formula	space group	system	method	remark	result
cubic FeIr7	Fm-3m	external pressure of 15 GPa	PBEsol+DMFT	not the ground state	Sommerfeld parameter γ 23.896 mJ/(mol K²)
MgZn2-type EuMg2	-	-	r²SCAN	-	E_above_hull 0.0 meV/atom; cohesive energy (E_coh) 1.99 eV per atom; electronic density of states at the Fermi level N(EF) 0.69 per eV per atom; band value of the electronic specific heat coefficient 4.89 mJ/(mol K²); ρ_calc 3.81 g/cm3
monoclinic sodium hexafluorogallate (Na3GaF6)	P2_1/c	-	r²SCAN	-	constant-volume heat capacity at 50 K 42 J/(mol K); constant-volume heat capacity at 100 K 109 J/(mol K); constant-volume heat capacity at 200 K 185 J/(mol K); constant-volume heat capacity at 298 K 215 J/(mol K); constant-volume heat capacity at 600 K 240 J/(mol K); constant-volume heat capacity at 1000 K 246 J/(mol K)
tetragonal ZrPdHg2	P4/mmm	-	PBEsol+DMFT	-	Sommerfeld parameter γ 8.604 mJ/(mol K²)